DFT results

Crystal & Space group & Method & Remark & Result \\
\hline
skutterudite LaRu4Sb12 & - & PBE0 & - & volume of the unit cell 795.9 Å³; number of formula units Z 2 \\
Ca2Mn3O8 & C2/m & GGA-PBEsol & not the ground state & volume of the unit cell 294.2 Å³; number of formula units Z 2 \\
BaRh2Ga3 & P6/mmm & r²SCAN+SOC & - & volume of the unit cell (Z = 1) 116.4 Å³ \\
ZnAl2 & P-3m1 & r²SCAN & - & volume of the unit cell 92.82 Å³; number of formula units Z 2; volume per atom 15.47 Å³ \\
GaAlSb2 & P-4m2 & GGA-PBEsol & - & volume of the unit cell 231.7 Å³; number of atoms in the cell 8 \\
V2CoB6 & R-3m & r²SCAN & - & volume of the unit cell (hexagonal axes) 211.1 Å³; number of atoms in the cell 27 \\
HgBeF4 & I41/a & r²SCAN & - & volume of the unit cell 268.3 Å³; number of formula units Z 4; volume per atom 11.18 Å³ \\
chalcopyrite CdSiAs2 & I-42d & vdW-DF-cx & - & volume of the unit cell 380.5 Å³; number of atoms in the cell 16 \\